We ran SevenNet-0 (machine-learned potential) on NiPdFeV (space group No. 10) and found that its unit cell volume (Z = 1) is 50.94 Å³ and its volume per atom is 12.73 Å³. We ran PBEsol on VMnFe4 (space group F-43m) (remark: doubtful) and found that its conventional cell volume (24 atoms) is 277.1 Å³. We ran CAM-B3LYP on Zn2MgTe3 (space group No. 36) and found that its unit cell volume (Z = 4) is 734.4 Å³. When ZnNiMg (space group No. 74) is calculated with SevenNet-l3i5 (machine-learned potential), the volume of the unit cell (Z = 4) is 175.1 Å³. We ran PET-OMat-S (machine-learned potential) on NiTa2 (space group No. 69) and found that its cell volume is 188.3 Å³ and its number of atoms in the cell is 12. We ran r²SCAN+rVV10 on CdHSF (space group No. 31) and found that its volume of the unit cell is 291.7 Å³, its number of atoms in the cell is 16 and its volume per atom is 18.23 Å³. We ran MACE-MPA-0 (machine-learned potential) on HgPdRbCsI6 (space group No. 119) and found that its unit cell volume (Z = 2) is 912.7 Å³ and its volume per atom is 45.63 Å³. We ran PBEsol on ZrSc2SrO6 (space group No. 164) and found that its volume of the conventional unit cell is 134.9 Å³, its number of atoms in the cell is 10 and its volume per atom is 13.49 Å³. When BiLiS2 (space group No. 166) is calculated with r2SCAN, the conventional cell volume (hexagonal axes) is 258.3 Å³ and the number of formula units Z is 3. We ran PBEsol on sphalerite zinc(II) selenide and found that its volume of the unit cell is 178.9 Å³ and its number of atoms in the cell is 8. We ran r2SCAN on Pr2Ni12Ge7 (space group P-6) and found that its volume of the unit cell (21 atoms) is 291.7 Å³. We ran r2SCAN on BiBa2KO5 (space group No. 71) and found that its unit cell volume (18 atoms) is 338.8 Å³.